Simulation summary

[r²SCAN] monoclinic Nb₄TiN₅ in C2/m, external pressure of 6 GPa: maximum distance from Ti to its first-shell neighbors = 2.104 Å, ΔV/V_0 = -1.926 %
[r²SCAN] monoclinic AlGaPd₂ in P2₁: mean imaginary part of the interband dielectric function from 800 to 2500 nm = 32
[r²SCAN+rVV10] TaIr₃(110)/La₂GeI₂(0001) junction: shortest nearest-neighbor distance across the interface = 2.65 Å, dipole-induced potential shift at the interface = 0.10 eV
[r²SCAN] Sc2CuSi in Amm2: calculated VBM–CBM gap = 0.0 eV
[r²SCAN] tetragonal AlMn₄Ta₃ in P4/mmm: mean imaginary part of the interband dielectric function from 800 to 2500 nm = 31
[r²SCAN] cubic CoFeMn₂ in F4̄3m: total magnetic moment per atom = 1.1 Bohr magnetons per atom
[mTASK] tetragonal UK₂O₄ in I4/mmm: calculated VBM–CBM gap = 2.5 eV
[r²SCAN] trigonal AlSrSi₂ in P3̄m1: electronic DOS at the Fermi energy = 0.16 per eV per atom
[r²SCAN+D3(BJ)] CdI2-type VI₂, uniaxial [11̄00] strain of +1.5%: maximum local spin moment = 2.819 μ_B, strain-induced change in total energy = 1.246 meV per atom, stress along the uniaxial loading direction (positive for tension) = 0.824 GPa
[r²SCAN+rVV10] monoclinic GaNaCl₃ in P2₁/m: E above hull = 0.0 meV per atom, atomisation energy per atom = 3.27 eV per atom, ρ_calc = 2.57 g/cm3
[r²SCAN] triclinic MgCu₂Si₄O₁₂ in P1̄: elastic tensor component C44 = 48.6 GPa, elastic tensor component C55 = 74.8 GPa, elastic tensor component C66 = 70.0 GPa, elastic tensor component C14 = -18.3 GPa, elastic tensor component C15 = -24.3 GPa, elastic tensor component C16 = 56.4 GPa
[r²SCAN+rVV10] monoclinic Sn₂SiSe₆ in C2/c: ρ_calc = 4.64 g/cm3, formation energy with respect to competing phases = 81 meV per atom, atomisation energy per atom = 3.49 eV per atom
[r²SCAN] triclinic ZrF₂ in P1̄: calculated smallest valence-to-conduction band separation at the same k-point = 0.62 eV
[r²SCAN+U+rVV10] KTl2CrBr6 in R-3: Cr spin moment magnitude (with SOC) = 2.89 μ_B, net spin moment with SOC = 3.00 μB per formula unit
[r²SCAN+rVV10] Sr₄P₂O(001)/MoSe₂(0001) junction: work of separation = 0.502 J/m^2, shortest nearest-neighbor distance across the interface = 3.13 Å, dipole-induced potential shift at the interface = -1.05 eV
[r²SCAN] hexagonal TlTi₂C(101̄1) surface in P6₃/mmc, terminated by Ti over C and, on the other side, terminated by Tl over Ti and C: mean specific surface energy = 1.89 J/m^2, isotropic part of the mean tensile surface stress = 2.0 N/m